Simulation summary

At the r2SCAN level, orthorhombic CaMg4 (Immm) shows an elastic constant C44 of 25.1 GPa, an elastic constant C55 of 18.6 GPa and an elastic constant C66 of 17.3 GPa.
According to r2SCAN, hexagonal Y2AgAuO4 (P-6m2) has an elastic constant C11 of 179 GPa, an elastic constant C12 of 65.0 GPa, an elastic constant C13 of 87.5 GPa, an elastic constant C33 of 275 GPa and an elastic constant C44 of 8.6 GPa.
According to r2SCAN, Rh6Zn5Si (Immm) has an elastic constant C44 of 111 GPa, an elastic constant C55 of 68.3 GPa and an elastic constant C66 of 109 GPa.
At the r²SCAN+rVV10 level, hexagonal EuIn2As2 (P63/mmc) shows an elastic constant C11 of 100 GPa, an elastic constant C12 of 31.4 GPa, an elastic constant C13 of 33.1 GPa, an elastic constant C33 of 90.7 GPa and an elastic constant C44 of 30.5 GPa.
According to r2SCAN, hexagonal Zr4C2TeSe (P-6m2) has an elastic constant C11 of 270 GPa, an elastic constant C12 of 80.7 GPa, an elastic constant C13 of 90.6 GPa, an elastic constant C33 of 289 GPa and an elastic constant C44 of 118 GPa.
At the r²SCAN+rVV10 level, rhombohedral Sr2Ni2Si (R-3m) (remark: elastically unstable) shows an elastic constant C11 of 121 GPa, an elastic constant C12 of 38.0 GPa, an elastic constant C13 of 5.1 GPa, an elastic constant C33 of 61.4 GPa, an elastic constant C44 of -12.0 GPa and an elastic constant C14 of 0.0 GPa.
At the r²SCAN+rVV10 level, CaPo (Fm-3m) shows an elastic constant C11 of 85.2 GPa, an elastic constant C12 of 12.7 GPa and an elastic constant C44 of 18.0 GPa.
At the r²SCAN+rVV10 and r²SCAN level, orthorhombic SrCaZnSbAs (Cmc21) shows an elastic constant C11 of 112 GPa, an elastic constant C12 of 37.7 GPa, an elastic constant C13 of 19.8 GPa, an elastic constant C22 of 87.9 GPa, an elastic constant C23 of 19.9 GPa and an elastic constant C33 of 85.2 GPa.